First-principles data

Compound, Space group, Theory, Result
rhombohedral AuLuO2, R-3m, HSE06, unit cell volume (hexagonal axes) 189.5 Å³; number of atoms in the cell 12; volume per atom 15.79 Å³
AlInGa2PSb3, P1, LDA, volume of the unit cell (8 atoms) 217.4 Å³